Task: estimate the r2SCANh result for K4LiNb5O15 (Pm).
Answer: computed electronic band gap 3.25 eV

Q: What does r2SCAN+U+rVV10 give for C2H6NiO6 (#14)?
A: The elastic stiffness C46 is -3.2 GPa.

Task: estimate the hybrid DFT (HSE06) result for Na2SiO2(OH)2·4H2O (#2).
Answer: computed electronic band gap 6.41 eV

Q: What does DFT (r2SCAN) give for VPd4Ag (#47)?
A: The largest sphere-integrated spin magnetic moment is 1.55 μB.

Task: estimate the r2SCAN+rVV10 result for Y4BiSe2 (Cmcm).
Answer: real part ε_1 of the complex permittivity for 633 nm light -0.03 and optical dielectric constant (imaginary part, 633 nm) 11

Task: estimate the r2SCAN with spin–orbit coupling result for Ti2TlC (P63/mmc) (remark: The undoped crystal's own electrons and holes change the coefficient by 10 μV/K or more up to 10²¹ per cm³ at 300 K, up to 10²¹ at 600 K and up to 10²¹ at 900 K, and the second set's often at heavier doping and lower temperature too. Those values hang on the overlap, and on giving electrons and holes the same relaxation time. r2SCAN can close a real gap. HSE06 gives these bands no gap).
Answer: Seebeck tensor component S_aa at 300 K without doping 12 uV/K, Seebeck tensor component S_aa at 600 K without doping 23 uV/K, Seebeck tensor component S_aa at 900 K without doping 33 uV/K, S_c (undoped, 300 K) -6 uV/K, S_c (undoped, 600 K) -8 uV/K and S_c (undoped, 900 K) -16 uV/K

Q: What does DFT-PBEsol give for Sc2Ga2SnO8 (C2/m) (remark: doubtful)?
A: The hole conductivity effective mass (directional harmonic mean) is 3.386 mₑ.

Task: estimate the DFT (r2SCAN) result for amorphous Co62Fe19Si5B14 (at.%) (remark: a learned potential made the glass).
Answer: specific heat capacity in the harmonic approximation at 500 K 0.474 J/(g K) and specific heat capacity in the harmonic approximation at 600 K 0.481 J/(g K)

Q: What does DFT (r2SCAN) give for the FePt2Zn(001) surface (#123) (a half layer of Zn termination above Pt)?
A: The work function is 4.20 eV.

Q: What does DFT (r2SCAN) give for the CaSi2B2O8(001) surface (#2) (O termination above O and O)?
A: The surface energy per unit area is 1.17 J m-2.

Task: estimate the DFT (r2SCAN) result for ScMgHfFe (#99).
Answer: μ_Sc -0.19 μB, μ_Mg 0.04 μB, μ_Hf -0.20 μB and μ_Fe 1.64 μB

Task: estimate the r2SCAN+U result for the tetragonal spinel Mn2TiO4(001) surface.
Answer: surface energy per unit area 1.08 J m-2

Q: What does hybrid DFT (HSE06) give for Ni4IrCu (#12)?
A: The computed electronic band gap is 0.00 eV.

Task: estimate the HSE06+BSE result for CaHF (F-43m).
Answer: E_B of the lowest-lying direct exciton 1.871 eV, energy of the first bright exciton 4.722 eV, strong-absorption onset (α = 10 μm⁻¹) 4.508 eV, optical reflectance for 589 nm light 7.576 % and index of refraction n for 589 nm light 1.760

Task: estimate the r2SCAN+rVV10 result for Cs2Tl2MgBr6 (#12).
Answer: convex hull distance ΔE_hull 91 meV per atom, crystal binding energy relative to isolated atoms 3.04 eV per atom, D_calc 4.74 g/cm3 and formation energy E_f calculated with spin–orbit coupling (SOC) -1.466 eV per atom

Task: estimate the DFT (r2SCAN) result for Mg2Ga2O3 (Pm).
Answer: volume 11.8 Å³/atom

Task: estimate the hybrid DFT (HSE06) result for Pb3CdS2Se2 (#160) (under uniaxial strain of -4.5% in the [11-20] direction, other dimensions fixed).
Answer: lowest Γ-point phonon frequency excluding acoustic modes (imaginary reported as negative) 34.09 cm⁻¹

Q: What does DFT (r2SCAN) give for Rb2CdO2 (#60)?
A: The ε_elec from r2SCAN is 3.43.

Q: What does r2SCAN with spin–orbit coupling give for Na2CaMnF6 (#146)?
A: The spin-only saturation magnetization μ₀M_s is 0.42 T.

Q: What does DFT (r2SCAN) give for KVO2 (#12)?
A: The electronic density of states near the Fermi level (within about 0.4 eV) is 0.453 states/eV per atom and the largest atomic spin magnetic moment is 1.755 μB.

Q: What does DFT (r2SCAN) give for KAu(SO4)2 (#15)?
A: The elastic stiffness C44 is 9.0 GPa, the elastic stiffness C55 is 26.9 GPa, the elastic stiffness C66 is 6.9 GPa, the elastic stiffness C15 is -11.5 GPa, the elastic stiffness C25 is -2.4 GPa and the elastic stiffness C35 is 0.5 GPa.

Q: What does DFT (r2SCAN) give for HfMnAl (#74)?
A: The Mn–Mn nearest-neighbor distance is 2.58 angstrom, the d_NN(Mn–Al) is 2.61 angstrom and the d_NN(Hf–Mn) is 3.02 angstrom.

Task: estimate the r2SCAN with spin–orbit coupling result for In2S3 (#44).
Answer: S (undoped, τ ∝ 1/DOS, 900 K) -679 uV/K

Task: estimate the r2SCAN+rVV10 result for Rb3YU2Te6 (#12).
Answer: hole effective density of states (Nv) at 300 K 6.7e+20 per cm³, E(VB) − E(VB−1) in the spin channel of the valence-band maximum 0.00 eV and absolute energy difference between the majority- and minority-spin VBMs 1.43 eV